1. LaHPo (P-6m2), Zr-on-La substitution, in the growth environment that most promotes this defect: r2SCAN with HSE06 band edges charge-state +1 formation energy (EF at the VB maximum) -0.21 eV, charge-state 0 formation energy (EF at the VB maximum) 2.01 eV, charge-state -1 formation energy (EF at the VB maximum) 4.56 eV
2. ordered CdTe0.8S0.2 (R3m): r2SCAN formation enthalpy -0.59 eV atom⁻¹